DFT results

Ba$_2$PdRh (space group P$\bar{3}$m1, #164), face: (1 0 0) by DFT-r2SCAN → (100) surface energy (lowest-energy termination) 0.34 J m-2, Φ_(100) (most stable termination) 2.55 eV